| crystal | space group | functional | result |
|---|---|---|---|
| AgAu3Sb4Sr2 | P-4m2 | r2SCAN+rVV10 | unscreened plasma energy of free electrons 4.11 eV; least unscreened plasma energy over polarisations 2.43 eV; lowest plasmon 12.13 eV; sunlight absorbed by an opaque piece 49 %; daylight through a 10 nm film 27 %; width of hyperbolic range 0.14 eV |
| Ga2In2Pt3 | C2/m | DFT (r2SCAN) | unscreened plasma energy of free electrons 6.28 eV; least unscreened plasma energy over polarisations 4.42 eV; lowest plasmon 13.77 eV; plasmonic quality −ε1/ε2 at 633 nm 0.72; sunlight absorbed by an opaque piece 35 % |
| Al3Mo2Ti4 | C2/m | DFT (r2SCAN) | unscreened plasma energy of free electrons 3.08 eV; least unscreened plasma energy over polarisations 2.48 eV; lowest plasmon 18.09 eV; sunlight absorbed by an opaque piece 42 %; daylight through a 10 nm film 20 %; width of hyperbolic range 0.00 eV |
| Ga5In5Sn | P-6m2 | DFT (r2SCAN) | unscreened plasma energy of free electrons 6.83 eV; least unscreened plasma energy over polarisations 6.61 eV; lowest plasmon 12.21 eV; plasmonic quality −ε1/ε2 at 633 nm 1.8; sunlight absorbed by an opaque piece 12 %; daylight through a 10 nm film 11 % |